Calculated properties

| crystal | space group | system | theory | result |
|---|---|---|---|---|
| Y3Cu2Ga7 | R-3m, No. 166 | - | r2SCAN | electrons per atom (filled shells, Ga 4p) 2.3; band centre from the Fermi level (filled shells, Ga 4p) -3.63 eV |
| Sc4InN5 | Immm | - | PBEsol | elastic Debye temperature 757.7 K |
| Ti2MnFe | P4/mmm, No. 123 | - | r2SCAN | states at the Fermi level 0.82 per eV per atom |
| VMnAl | P4/nmm, No. 129 | - | r2SCAN | mean Bader charge (V) 0.42 e; mean Bader charge (Mn) -0.71 e; mean Bader charge (Al) 0.28 e |
| 2H-WSe2 | P63/mmc | P on Se's site | the study of a defect (r2SCAN+rVV10, against HSE06's band edges) | defect's formation energy in mid-gap, under the growth that favours it 0.55 eV |
| AgCu2Se2 | C2/c, No. 15 | - | r2SCAN | nearest neighbours (Cu–Se) 2.40 Å; nearest neighbours (Ag–Se) 2.59 Å |
| Tl5MnBr8 | C2, No. 5 | - | r2SCAN+U+rVV10 | energy above hull 49 meV/atom; density 6.38 g/cm³; formation energy with spin-orbit coupling -0.874 eV/atom |
| Sn3Pb3S2Te4 | Pm, No. 6 | - | HSE06 | energy of formation -0.38 eV/atom |